| Formula | Space group | Method | Relative change in magnetic moment per unit volumetric strain, (dM/M)/(dV/V) | Bulk modulus [GPa] |
|---|---|---|---|---|
| Ge7Ti10 | P-31m, #162 | DFT-r2SCAN | 4.20 | 138 |
| ScHf3Ti2 | P-62m | DFT-r2SCAN | 5.41 | 91.3 |
| CaLa3Y3 | P-1, #2 | DFT-r2SCAN | 1.34 | 28.0 |
| Y12Fe6Ga | Im-3 | DFT-r2SCAN | 0.82 | 53.7 |
| TiFeRh2 | P4/mmm | DFT-r2SCAN | 0.67 | 206 |
| Fe2Pt3Rh3 | Pmmm, #47 | DFT-r2SCAN | 0.52 | 248 |
| Sc3In2Al | P4/mmm | DFT-r2SCAN | 0.58 | 73.5 |
| CrFeV2 | P4/mmm, #123 | DFT-r2SCAN | 2.97 | 122 |